compound & space group & system & functional & remark & result & lab value \\
\hline
Cs2PuO2F4 & C2/m & - & DFT (r2SCAN) & - & formation energy relative to the convex hull 0.0 meV per atom; cohesive energy per atom 4.64 eV per atom; crystal density 5.64 g/cm³; E_form (SOC) -3.148 eV per atom & - \\
TaCr2B6 & P6/mmm & - & DFT (r2SCAN) & - & unscreened plasma energy of the conduction electrons 3.74 eV; minimum Drude plasma frequency over polarization directions 3.05 eV; lowest plasmon energy 23.08 eV; localized surface plasmon resonance quality factor −ε1/ε2 at 633 nm 0.28; total solar absorptance of an opaque surface 42 %; light transmittance τv of a 10 nm layer 27 % & - \\
CdCl2 (cadmium chloride) & R-3m & - & revPBE & it relaxed far from the starting structure & enthalpy of formation -1.08 eV per atom & formation enthalpy -392 kJ/mol (trigonal) \\
TaNbSi2C4 & P3m1 & - & hybrid DFT (HSE06) & - & lowest Γ-point phonon frequency excluding acoustic modes (imaginary reported as negative) 71.74 1/cm & - \\
Cs2PdC2 & P-3m1 & T/K = 300 & DFT (r2SCAN) & - & median speed of the phonons responsible for heat conduction along the easiest heat-flow direction 8.1 km s⁻¹; median relaxation time τ of the heat carriers in the direction of maximum thermal conductivity 2.5 ps & - \\
In2AlPSb2 & I-4m2 & - & DFT (LDA) & doubtful: the gap is so narrow that the bands may be inverted & hole conductivity effective mass (directional harmonic mean) 0.068 m_0 & - \\
PbSbS2Cl & P21/m & - & r2SCAN+rVV10 shifted to the HSE06 gap & - & long-wavelength index of refraction 2.89; high-frequency dielectric constant ε∞ 8.37; n(589 nm) 3.62; birefringence in the long-wavelength limit 0.911; birefringence at 589 nm 2.033; threshold energy for direct absorption of 1 per micrometer 2.17 eV & - \\
K4Na3AgCl8 & R-3m & - & r2SCAN+rVV10 & - & formation energy relative to the convex hull 23 meV per atom; cohesive energy per atom 3.31 eV per atom; crystal density 2.52 g/cm³ & - \\
Zn2TaN3 & Cmc21 & interstitial Fe & the study of a defect (r2SCAN, against HSE06's band edges) & - & ΔEf of the defect at midgap under optimal growth conditions for its formation 2.95 eV; interstitial formation energy at mid-gap (elemental reference) 2.82 eV & - \\
Lu2Fe4GeSiC2 & Pmma & - & DFT (r2SCAN) & - & elastic shear modulus 81 GPa; Young's modulus 206 GPa & - \\
Mo2S2SeTe & Pm & sheet, 3 layers & MACE-MPA-0+D3(BJ) (machine-learned potential) & - & energy of cleavage 0.56 J/m^2 & - \\
NbTiZnIn & P4mm & lattice parameters set to HfTiZnIn values & TPSS & - & computed band gap 0.00 eV & - \\